Calculated properties

We ran r2SCAN on monoclinic Ga₅C₄ (P2₁/c, #14) and found that its unit cell volume is 1117 Å³ and its number of atoms in the cell is 72.
When monoclinic NbW₃Ni₄Ge₄ (Pm, #6) is calculated with PBEsol, the unit cell volume (Z = 1) is 161.1 Å³ and the volume per atom is 13.42 Å³.
We ran PBEsol on tetragonal NaInGa₄Se₈ (P4̄2m, #111) and found that its volume of the conventional unit cell is 377.3 Å³, its number of formula units Z is 1 and its volume per atom is 26.95 Å³.
When Pb6CdS7 (I4/mmm) is calculated with PET-OMat-S (machine-learned potential), the unit cell volume is 739.5 Å³, the number of formula units Z is 2 and the volume per atom is 26.41 Å³.